First-principles data

- YNaSe₂ (No. 166): MACE-MPA-0 (machine-learned potential) cell volume V (hexagonal axes, Z = 3) 315.3 Å³
- Ag₂Au₄Pd₅ (No. 2): r2SCAN meta-GGA unit-cell volume (Z = 1) 178.4 Å³, volume per atom 16.22 Å³
- In₅OsB₆O₁₈ (No. 147): r2SCAN meta-GGA unit-cell volume (Z = 1) 309.3 Å³, volume per atom 10.31 Å³
- Pb₂GeSiO₈ (No. 47): DFT (PBE) volume of the unit cell (12 atoms) 143.2 Å³
- Mo2N (R-3m): DFT-LDA cell volume V (hexagonal axes, 9 atoms) 103.9 Å³
- ZrSiC₂ (No. 6): PET-OMat-S (machine-learned potential) cell volume 240.9 Å³, number of formula units Z 5, volume per atom 12.04 Å³
- Cs2AgCrI6 (Fm-3m): r2SCAN+rVV10 conventional cell volume 1512 Å³, number of atoms in the cell 40, volume per atom 37.81 Å³
- ULaAs₂ (No. 123): SevenNet-0 (machine-learned potential) unit cell volume (4 atoms) 107.6 Å³
- RbPSe₃ (No. 71): DFT (PBEsol) volume of the conventional unit cell (20 atoms) 593.2 Å³, volume per atom 29.66 Å³
- GaAl₂In₃N₆ (No. 8): PBEsol+D3 conventional cell volume 313.0 Å³, number of atoms in the cell 24
- Al₂Mn₇ (No. 164): r2SCAN meta-GGA (remark: doubtful) volume of the conventional unit cell 119.8 Å³, number of atoms in the cell 9
- NbCo2Cu (P4/mmm): DFT-LDA cell volume (Z = 1) 46.37 Å³
- W₃V (No. 139): DFT (PBEsol) volume of the conventional unit cell 120.0 Å³, number of atoms in the cell 8
- B2 PdHf: r2SCAN meta-GGA conventional cell volume (2 atoms) 36.24 Å³
- indium metal (No. 225): r2SCAN meta-GGA cell volume (4 atoms) 105.2 Å³
- CrCa₂O₄ (No. 139): SevenNet-l3i5 (machine-learned potential) unit cell volume 171.4 Å³, number of atoms in the cell 14
- ZnNa₆Ge₂ (No. 12): r2SCAN meta-GGA unit-cell volume (Z = 2) 444.6 Å³
- SnAu₄Sb (No. 99): PET-MAD-S 1.6 (machine-learned potential) unit-cell volume 124.9 Å³, number of atoms in the cell 6
- KCaF3 (Pm-3m): PET-OMat-S (machine-learned potential) conventional cell volume 89.92 Å³, number of formula units Z 1
- AlGaIn₂O₆ (No. 146): MACE-MPA-0+D3(BJ) (machine-learned potential) volume of the unit cell (hexagonal axes) 323.3 Å³, number of atoms in the cell 30
- NbSiBi (P4/nmm): DFT (PBEsol) volume of the unit cell 114.7 Å³, number of formula units Z 2
- HfGeSi₂O₈ (No. 4): DFT (PBEsol) unit-cell volume (Z = 2) 432.9 Å³
- Al₆Ga₂Ir (No. 189): mBEEF unit cell volume (Z = 1) 146.7 Å³
- Ga₂Pd₂ScBa (No. 164): DFT (PBEsol) unit cell volume (6 atoms) 128.6 Å³, volume per atom 21.44 Å³
- scheelite-type barium tungsten oxide: PET-OMAD-S (machine-learned potential) cell volume V (24 atoms) 397.0 Å³
- HfCoGa5 (P4/mmm): PET-OMat-S (machine-learned potential) unit cell volume (Z = 1) 113.4 Å³, volume per atom 16.21 Å³
- Bi₁₆La₁₆O₄₇S (No. 1): B3LYP unit cell volume 1634 Å³, number of formula units Z 1
- Te₆O₁₁Cl₂ (No. 63): r2SCAN+rVV10 conventional cell volume 1218 Å³, number of atoms in the cell 76
- Zr5Al3N (P63/mcm): r2SCAN meta-GGA unit cell volume 330.8 Å³, number of formula units Z 2
- ZnCu₂SiTe₄ (No. 42): r2SCAN meta-GGA conventional cell volume 850.9 Å³, number of formula units Z 4, volume per atom 26.59 Å³
- zirconium chloride (No. 13): PBE+D3(BJ) unit cell volume (10 atoms) 275.5 Å³
- trilithium bismuthide (No. 194): revPBE+D3(BJ) cell volume V 151.1 Å³, number of atoms in the cell 8